vdW-DF-cx run on trigonal TcBi3BaNa2O13 (space group P-3, trigonal) finished: net magnetic moment = 0.00 μB per formula unit
r2SCAN run on LiMnNi4Ga2 (space group Pmmm) finished: net magnetic moment = 4.75 μB per formula unit
r2SCAN run on cubic DyRb3F6 (space group Fm-3m, cubic) (remark: 4f moments left out) finished: net moment per formula unit = 0.00 μB
PBEsol run on Ba2AcNbO6 (space group Fm-3m) finished: M_tot per f.u. = 0.00 μB
PBE run on CaYPd2 (space group Fm-3m) finished: magnetic moment per formula unit = 0.00 μB
r2SCAN run on orthorhombic BeCoSi (space group Fdd2, orthorhombic) finished: magnetic moment per formula unit = 0.00 μB
PBE run on hexagonal MnCa2Si3 (space group P6/mmm, hexagonal) (remark: another spin order may be lower) finished: net moment per formula unit = 3.92 μB
HSE06 run on orthorhombic Ga5O9B (space group Cmc21, orthorhombic) finished: magnetic moment = 0.00 μB/formula unit